First-principles data

CdHgTe2 (space group #156) by PET-OMat-S (machine-learned potential) => volume of the unit cell (4 atoms) 146.8 Å³, volume per atom 36.69 Å³
AlNiF6 (space group #148) by PET-OMat-S (machine-learned potential) => volume of the unit cell (hexagonal axes, 24 atoms) 275.8 Å³
Mo4GaGeC2 (space group #187) by r2SCAN meta-GGA => volume of the unit cell (Z = 1) 106.3 Å³
SrSnZnSb2 (space group Cmc21) by GGA-PBEsol => volume of the unit cell (20 atoms) 560.3 Å³, volume per atom 28.01 Å³
NbPt2Al3 (space group #26) by GGA-PBE => volume of the unit cell (12 atoms) 188.0 Å³, volume per atom 15.67 Å³
Cs2SnP2 (space group #72) by r2SCAN+SOC => volume of the unit cell 754.7 Å³, number of atoms in the cell 20
BaCa2F6 (space group P-3m1) by PET-MAD-S 1.6+D3(BJ) (machine-learned potential) => volume of the unit cell (Z = 2) 277.1 Å³
Cs2NiFeO4 (space group #17) by HSE06 hybrid DFT => volume of the unit cell (Z = 2) 289.9 Å³, volume per atom 18.12 Å³
ZrSiO4 (space group #216) by mBEEF => volume of the unit cell (24 atoms) 553.2 Å³
Hg6Se5Te (space group R3) by PET-OMAD-S (machine-learned potential) => volume of the unit cell (hexagonal axes) 1070 Å³, number of formula units Z 3
SbCl5 (space group #194) by HSE06+D3 => volume of the unit cell 399.3 Å³, number of atoms in the cell 12, volume per atom 33.28 Å³
CsLiHgSe2 (space group #119) by rSCAN => volume of the unit cell 289.4 Å³, number of atoms in the cell 10, volume per atom 28.94 Å³